Computed values

- monoclinic Y₂Zr₄Al₃C₃ (C2/c, monoclinic): r2SCAN meta-GGA resistivity–mean free path product along the worst axis 73.8 ×10⁻¹⁶ Ω m²
- monoclinic Ag₂CdSiSe₂S₂ (C2, monoclinic), fluorine substituting for sulfur: r2SCAN with HSE06 band edges (+/-) CTL above the VBM 1.26 eV, (+/-) CTL below the CBM 0.46 eV
- orthorhombic CaNi₄Ge (Cmmm, orthorhombic): r2SCAN meta-GGA reflectance at a wavelength of 450 nm 55 %, reflectance at a wavelength of 550 nm 61 %, reflectance at a wavelength of 633 nm 64 %, reflectance at a wavelength of 650 nm 64 %
- Hf2FeCoAl8 (I4/mmm): HSE06 hybrid DFT magnetic moment 0.11 μ_B/atom
- orthorhombic CdGaSbS (I2₁2₁2₁, orthorhombic): r2SCAN meta-GGA average volume per atom 27.1 Å^3/atom
- rhombohedral CaSc₃Pt₈ (R3m, rhombohedral): r2SCAN meta-GGA interband ε_2 at 0.5 eV 83, interband ε_2 at 0.75 eV 33, interband ε_2 at 1 eV 36, interband ε_2 at 1.25 eV 35, interband ε_2 at 1.5 eV 33, interband ε_2 at 2 eV 32
- orthorhombic Ba₈Y₄Cu₁₂O₂₅ (Pmmm, orthorhombic): r2SCAN meta-GGA average volume per atom 14.3 Å^3/atom
- tetragonal MgRhGe (I4/mmm, tetragonal): r2SCAN meta-GGA (remark: metallic, and in good metals electrons carry most of the heat) Pugh's ratio B/G 1.98, longitudinal wave speed c_L 5.16 km s⁻¹, transverse sound velocity 2.83 km s⁻¹, Debye velocity 3.16 km s⁻¹, characteristic Debye temperature Θ 366 K, minimum lattice contribution to the thermal conductivity 0.91 W/mK